Calculations on C₇H₄Cl₂Se [P2₁/m] with rVV10 yield a theoretical lowest direct bandgap of 0.857 eV.
Calculations on the (11-20) surface of Ba2AuN [R3m] (4.0 Å film) with HISS yield a theoretical lowest direct bandgap of 1.934 eV.
Calculations on AlNb₂Rh₂Sb [I4̄2d] (with the lattice vectors of Nb₂Rh₂InSb) with DFT (LDA) yield a theoretical lowest direct bandgap of 0.161 eV.
As measured, bulk OSn (P4/nmm) has a smallest direct gap of 2.5 eV. Calculations on a two-dimensional (2D) nanosheet of OSn [Pca2₁] (2 monolayers) with HISS yield a theoretical lowest direct bandgap of 3.244 eV and a harmonic mean of the directional hole effective masses of 1.910 m_0.
With r2SCAN+D3(BJ), we obtain for CF₂Sc₂ [R3̄m] ((0001) plane strained biaxially by +0.75%) a theoretical lowest direct bandgap of 1.725 eV.
Calculations on SrLaLiSSe2 [Cmcm] with vdW-DF-C09 yield a theoretical lowest direct bandgap of 1.944 eV.
In the lab, unstrained P2SiZn (chalcopyrite, I-42d) shows a smallest direct gap of 2.98 eV (A transition, pseudodirect material). With GW (G0W0 from r2SCAN), we obtain for chalcopyrite-type P₂SiZn ((110) plane strained biaxially by -2.4%) a theoretical lowest direct bandgap of 1.731 eV.
With r2SCAN+D3(BJ), we obtain for C12H12N2Te2 [P-1] (remark: doubtful: the cell isn't fully relaxed) a theoretical lowest direct bandgap of 1.571 eV.
When Xe (fcc, Fm-3m) is measured, the band gap is 9.3 eV. With PBEsol+D3(BJ)-ATM+SOC, we obtain for Xe [Fm3̄m] a theoretical lowest direct bandgap of 5.636 eV.
With DD-r2SCANH, we obtain for LuNbO₄ [I4₁/amd] a theoretical lowest direct bandgap of 6.626 eV.
With DFT (r2SCAN), we obtain for HfS [I4₁md] ((001) biaxial strain, ε_∥ = -3%, ε_⊥ = 0) (remark: doubtful: the gap is so narrow that the bands may be crossed or inverted) a theoretical lowest direct bandgap of 0.301 eV.
With DFT (LDA), we obtain for a sheet of Mo2SeTe3 [Cm] (2 layers) a theoretical lowest direct bandgap of 0.916 eV.
Calculations on Cl₆HgNa₂Sn [R3] with DFT (r2SCAN) yield a theoretical lowest direct bandgap of 2.337 eV.
With evGW0@r2SCAN, we obtain for Rb2Mg2PSb [P4mm] a theoretical lowest direct bandgap of 2.224 eV.
Calculations on Pb3O4 [P42/mbc] (-1.2% uniaxial strain along [110]) with hybrid DFT (HSE06) yield a theoretical lowest direct bandgap of 2.128 eV.
With hybrid DFT (HSE06), we obtain for a (100)-oriented film of F₂HTl (roughly 9 angstroms thick, using the ordered phase's crystallographic axes, outermost fluorine atoms replaced by bromine) a theoretical lowest direct bandgap of 3.455 eV.
With HSE12s, we obtain for the (001) facet of AlP₃Si [Pnma] (film thickness 6.1 Å) a theoretical lowest direct bandgap of 2.073 eV.
Calculations on AsF₃ [Pna2₁] (at 1.5 GPa) with rVV10 yield a theoretical lowest direct bandgap of 4.936 eV.
With DFT (r2SCAN), we obtain for AlBN2 [P-4m2] (+2.25% shear strain between [100] and [001]) a theoretical lowest direct bandgap of 3.615 eV.
Calculations on Cs₂F₆PRb [Fm3̄m] with DFT-PBEsol yield a theoretical lowest direct bandgap of 3.881 eV.
Calculations on ClFH₄K₆ [C2/m] with GW (G0W0 from r2SCAN) yield a theoretical lowest direct bandgap of 6.422 eV.
Calculations on H₆HfK₂ [P6̄2m] ((0001) plane strained biaxially by +0.5%) with hybrid DFT (HSE06) yield a theoretical lowest direct bandgap of 5.254 eV.
With hybrid DFT (HSE06), we obtain for AgCuO₃Sb [Pc] a theoretical lowest direct bandgap of 2.544 eV.
In experiments on PbSe (rocksalt, Fm-3m), the smallest direct gap is 0.29 eV (300 K). With B3LYP, we obtain for PbSe [R3m] a theoretical lowest direct bandgap of 2.568 eV.